Calculated properties

Compound, Space group, Theory, Result
rhombohedral Al₄CuIr₂, R-3m, PBEsol, cell volume (hexagonal axes) 305.7 Å³; number of formula units Z 3
tetragonal LaC₂, -, PBEsol, cell volume (6 atoms) 98.88 Å³